crystal; symmetry; case; functional; remark; cleavage energy [J/m²]
Bi5 Sb1 Se1 Te8; No. 8; isolated sheet, 2 monolayers; PBE+D3(BJ); -; 0.45
S4 Sb1 V1; No. 10; isolated sheet, 1L; PBE+D3(BJ); doubtful; 0.44